Computed values

| Compound | Symmetry | Theory | Result |
|---|---|---|---|
| Cs2AuO2I | Cmcm, #63 | r2SCAN | unit-cell volume 925.0 Å³; number of formula units Z 4 |
| Pb2DyUS6 | R3, #146 | r2SCAN+rVV10 | unit-cell volume (hexagonal axes, Z = 3) 795.3 Å³; volume per atom 26.51 Å³ |